DFT results

* MnSc2Se2S2 [Cm]: r2SCAN electron effective mass 0.81 electron masses
* NaGaSiF6 [P312]: r2SCAN electron effective mass 1.20 electron masses